First-principles data

- CuAsS<sub>2</sub> (Pnma): r²SCAN+rVV10 DOS-weighted average of E − E<sub>VBM</sub> over occupied S 3p states -4.20 eV